Calculated properties

1. HfPdPtAu in I-4m2: PBEsol + spin-orbit coupling phonon energy at 50% accumulation of the 77 K electrical resistivity 13 meV
2. zirconium tin carbide MAX phase: PBEsol + spin-orbit coupling phonon energy at 50% accumulation of the 77 K electrical resistivity 13 meV